AlBN2 (P3m1) by r²SCAN → volume of the conventional unit cell 32.99 Å³, number of atoms in the cell 4
indium gallium aluminum antimonide InGa3Al2Sb6 (P3m1) by GGA-PBEsol → volume of the conventional unit cell (Z = 1) 356.2 Å³, volume per atom 29.69 Å³
RbBi2Br7 (P-1) by r2SCAN+rVV10 → volume of the conventional unit cell 699.0 Å³, number of atoms in the cell 20, volume per atom 34.95 Å³
Ga5Sb3Se3 (Pmm2) by PET-OMAD-S (machine-learned potential) → volume of the conventional unit cell (11 atoms) 304.3 Å³
gallium phosphide GaP (R-3m) by GFN1-xTB (tight binding) → volume of the conventional unit cell (hexagonal axes, Z = 6) 282.7 Å³
AgO8P2Ru (C2/m) by r²SCAN → volume of the conventional unit cell 301.0 Å³, number of atoms in the cell 24
SrSn2Br2F4 (I4/mmm) by r2SCAN+rVV10 → volume of the conventional unit cell 350.6 Å³, number of atoms in the cell 18
As4Ca3P2Sr3 (P-62m) by r2SCAN+rVV10 → volume of the conventional unit cell 330.4 Å³, number of atoms in the cell 12, volume per atom 27.53 Å³
CoHO2 (Cmc2_1) by optPBE-vdW → volume of the conventional unit cell 131.7 Å³, number of atoms in the cell 16
Cu2GeHgS2Se2 (Fmm2) by GGA-PBEsol → volume of the conventional unit cell 673.8 Å³, number of formula units Z 4
Mo-Pt compound MoPt2 (Immm) by r²SCAN → volume of the conventional unit cell (Z = 2) 90.66 Å³
CuPt-ordered AlInP2 by PET-MAD-S 1.6+D3(BJ) (machine-learned potential) → volume of the conventional unit cell (hexagonal axes) 272.4 Å³, number of formula units Z 3
Sc-Ta-Fe compound Sc2TaFe2 (Cmmm) by r²SCAN → volume of the conventional unit cell (Z = 2) 174.3 Å³
luzonite-type Ga3InP4 by LAK → volume of the conventional unit cell (8 atoms) 179.4 Å³
wurtzite BeS (P63mc) by r²SCAN → volume of the conventional unit cell 57.84 Å³, number of formula units Z 2, volume per atom 14.46 Å³
vanadium iron aluminum silicide VFe4AlSi2 (R-3m) by r²SCAN → volume of the conventional unit cell (hexagonal axes) 256.3 Å³, number of atoms in the cell 24